Simulation summary

Crystal  Space group  Theory  Result
Y₄PdAl  No. 15  r²SCAN  minimum Y–Pd interatomic distance 2.84 Å; minimum Y–Al interatomic distance 3.10 Å
SrPtGaGe2  I-4m2  r²SCAN  minimum Ga–Ge interatomic distance 2.57 Å; minimum Pt–Ge interatomic distance 2.57 Å; minimum Sr–Ge interatomic distance 3.34 Å
Ba₂RuIrO₆  No. 166  r²SCAN  minimum Ru–O interatomic distance 1.98 Å; minimum Ir–O interatomic distance 2.01 Å; minimum Ba–O interatomic distance 2.83 Å
Fe₅Rh₃  No. 229  r²SCAN  minimum Fe–Fe interatomic distance 2.57 Å; minimum Fe–Rh interatomic distance 2.57 Å
TaVCo₂Sn₂  No. 6  r²SCAN  minimum Co–Sn interatomic distance 2.47 Å; minimum V–Co interatomic distance 2.49 Å; minimum Ta–Co interatomic distance 2.54 Å
Fr₃PaS₄  No. 65  r2SCAN+rVV10  minimum Pa–S interatomic distance 2.52 Å; minimum Fr–S interatomic distance 3.39 Å
MnGa₂Cl₄  No. 55  r2SCAN+U+rVV10  minimum Mn–Cl interatomic distance 2.50 Å; minimum Ga–Cl interatomic distance 2.76 Å
La2Au4Sn3Ge  P-4m2  r²SCAN  minimum Au–Sn interatomic distance 2.64 Å; minimum Au–Ge interatomic distance 2.69 Å; minimum La–Sn interatomic distance 3.54 Å
CaMn₂Sb₂  No. 164  r2SCAN+rVV10  minimum Mn–Sb interatomic distance 2.71 Å; minimum Ca–Sb interatomic distance 3.20 Å
TiTaPt₂  No. 123  r²SCAN  minimum Ti–Pt interatomic distance 2.79 Å; minimum Ta–Ta interatomic distance 2.81 Å
Li₂NiF₄ (dilithium nickel tetrafluoride)  No. 74  r2SCAN+U  minimum Li–F interatomic distance 1.88 Å; minimum Ni–F interatomic distance 1.98 Å
BaMgRhSi  No. 129  r²SCAN  minimum Rh–Si interatomic distance 2.37 Å; minimum Mg–Mg interatomic distance 2.91 Å; minimum Ba–Si interatomic distance 3.41 Å